- GdBiCr<sub>2</sub>O<sub>6</sub> (space group Pmc2<sub>1</sub>): r2SCAN meta-GGA cell volume 227.8 Å³, number of atoms in the cell 20
- Rh<sub>8</sub>Pd<sub>5</sub>Te<sub>5</sub> (space group I4/m): r2SCAN meta-GGA unit-cell volume 593.3 Å³, number of formula units Z 2, volume per atom 16.48 Å³
- monoamminelithium chloride (space group Cmc2<sub>1</sub>): r²SCAN+rVV10 cell volume V (Z = 4) 279.4 Å³, volume per atom 11.64 Å³
- EuHfSc22Se24Te12 (space group Pmm2): r²SCAN+rVV10 unit cell volume 1611 Å³, number of formula units Z 1
- pyrochlore scandium pyrosilicate: r2SCAN meta-GGA volume of the unit cell (Z = 8) 804.5 Å³
- GeC3O8 (space group C2): optB88-vdW unit-cell volume (Z = 2) 214.9 Å³
- ZnAuGe2 (space group Pmn21): DFT (PBE) unit cell volume 152.0 Å³, number of atoms in the cell 8, volume per atom 19.00 Å³
- Sc9ThN10 (space group Cmmm): r2SCAN meta-GGA unit cell volume (80 atoms) 972.8 Å³